DFT (r2SCAN) predicts that KGe (I41/acd) has an energy above the convex hull of 10 meV atom⁻¹, an E$_{coh}$ per atom of 2.64 eV per atom and a ρ of 2.97 g cm⁻³. Measurements on KGe (cubic, P-43n) find a density of 2.78 g/cm³. r²SCAN+rVV10 gives BaCaSnCl6 (P-31c) an energy above the convex hull of 72 meV atom⁻¹, an E$_{coh}$ per atom of 4.03 eV per atom, a ρ of 2.93 g cm⁻³ and a ΔE$_f$ with SOC of -2.276 eV per atom. r²SCAN+U predicts that PuKGeO$_5$ (C2/c) has an energy above the convex hull of 67 meV atom⁻¹ and a ρ of 5.83 g cm⁻³. r²SCAN+rVV10 predicts that Sr$_4$GeTeI$_2$ (P2/m) has an energy above the convex hull of 19 meV atom⁻¹, an E$_{coh}$ per atom of 3.67 eV per atom, a ρ of 4.40 g cm⁻³ and a ΔE$_f$ with SOC of -1.503 eV per atom. r²SCAN+U gives SrMnGe2O6 (C2/c) an energy above the convex hull of 0.0 meV atom⁻¹ and a ρ of 4.87 g cm⁻³. r²SCAN+U predicts that RbCaCeCl6 (P-31c) has an energy above the convex hull of 29 meV atom⁻¹ and a ρ of 2.51 g cm⁻³. DFT (r2SCAN) predicts that Al$_2$PbSb$_2$O$_7$ (R32) has an energy above the convex hull of 48 meV atom⁻¹, an E$_{coh}$ per atom of 5.05 eV per atom, a ρ of 5.24 g cm⁻³ and a ΔE$_f$ with SOC of -2.104 eV per atom. DFT (r2SCAN) predicts that K$_2$MgC$_2$O$_6$ (R-3m) has an energy above the convex hull of 0.0 meV atom⁻¹, an E$_{coh}$ per atom of 5.30 eV per atom and a ρ of 2.80 g cm⁻³. When K2MgC2O6 (R-3m) is measured, the density is 2.671 g/cm³ (single crystal). DFT (r2SCAN) predicts that PbSbO2Cl (Cmcm) has an energy above the convex hull of 0.0 meV atom⁻¹, an E$_{coh}$ per atom of 3.92 eV per atom, a ρ of 6.93 g cm⁻³ and a ΔE$_f$ with SOC of -1.378 eV per atom. In experiments on it, the density is 7.02 g/cm³ (nadorite). r²SCAN+U predicts that Mn$_2$O$_3$ (C2/c) has an energy above the convex hull of 42 meV atom⁻¹ and a ρ of 5.05 g cm⁻³. Experimentally, Mn2O3 (bixbyite, Ia-3) has a density of 5.02 g/cm³. r²SCAN+rVV10 gives tetragonal Rb2TeI6 (P4/mnc) an energy above the convex hull of 0.0 meV atom⁻¹, an E$_{coh}$ per atom of 2.32 eV per atom, a ρ of 4.59 g cm⁻³ and a ΔE$_f$ with SOC of -0.873 eV per atom. r²SCAN+U+rVV10 predicts that RbLiCoBr4 (P21/m) has an energy above the convex hull of 40 meV atom⁻¹ and a ρ of 3.75 g cm⁻³. r²SCAN+U gives Co$_2$GeO$_4$ (R-3m) an energy above the convex hull of 0.0 meV atom⁻¹ and a ρ of 5.84 g cm⁻³. r²SCAN+rVV10 predicts that BiCa$_3$P (P2$_1$/m) has an energy above the convex hull of 75 meV atom⁻¹, an E$_{coh}$ per atom of 3.70 eV per atom, a ρ of 3.79 g cm⁻³ and a ΔE$_f$ with SOC of -1.137 eV per atom. DFT (r2SCAN) predicts that Er$_2$PmNa$_3$S$_6$ (C2/m) (remark: 4f levels left out) has an energy above the convex hull of 4 meV atom⁻¹ and a ρ of 4.50 g cm⁻³. DFT (r2SCAN) gives Nb$_2$Ta$_3$Cu$_{15}$S$_{20}$ (P-42m) an energy above the convex hull of 0.0 meV atom⁻¹, an E$_{coh}$ per atom of 4.57 eV per atom, a ρ of 4.66 g cm⁻³, a ΔE$_f$ with SOC of -0.718 eV per atom and a cohesion energy calculated with SO coupling of 4.52 eV per atom. DFT (r2SCAN) gives CaAcPH2 (Cmcm) an energy above the convex hull of 21 meV atom⁻¹, an E$_{coh}$ per atom of 3.82 eV per atom, a ρ of 5.27 g cm⁻³ and a ΔE$_f$ with SOC of -1.082 eV per atom. r²SCAN+rVV10 gives Hg$_4$AsI$_5$ (Cmce) an energy above the convex hull of 0.0 meV atom⁻¹, an E$_{coh}$ per atom of 1.62 eV per atom, a ρ of 6.94 g cm⁻³ and a ΔE$_f$ with SOC of -0.289 eV per atom. r²SCAN+rVV10 gives CH$_3$Cl$_3$Te (P2$_1$/c) an energy above the convex hull of 8 meV atom⁻¹, an E$_{coh}$ per atom of 3.14 eV per atom, a ρ of 2.81 g cm⁻³ and a ΔE$_f$ with SOC of -0.486 eV per atom. DFT (r2SCAN) predicts that BiYO$_3$ (C2/c) has an energy above the convex hull of 51 meV atom⁻¹, an E$_{coh}$ per atom of 5.53 eV per atom, a ρ of 7.02 g cm⁻³ and a ΔE$_f$ with SOC of -2.467 eV per atom. r²SCAN+rVV10 predicts that YbRb$_2$Te$_2$ (Ibam) has an energy above the convex hull of 77 meV atom⁻¹, an E$_{coh}$ per atom of 3.16 eV per atom, a ρ of 4.46 g cm⁻³ and a ΔE$_f$ with SOC of -1.355 eV per atom. DFT (r2SCAN) predicts that Tl$_2$Te$_3$O$_7$ (P-1) has an energy above the convex hull of 0.0 meV atom⁻¹, an E$_{coh}$ per atom of 3.61 eV per atom, a ρ of 6.77 g cm⁻³ and a ΔE$_f$ with SOC of -1.001 eV per atom. r²SCAN+rVV10 gives SnCa$_2$Na$_4$P$_4$ (Cc) an energy above the convex hull of 0.0 meV atom⁻¹, an E$_{coh}$ per atom of 3.19 eV per atom, a ρ of 2.58 g cm⁻³ and a ΔE$_f$ with SOC of -0.767 eV per atom. r²SCAN+rVV10 predicts that ZrICl$_2$ (Cmcm) has an energy above the convex hull of 19 meV atom⁻¹, an E$_{coh}$ per atom of 4.28 eV per atom and a ρ of 3.81 g cm⁻³.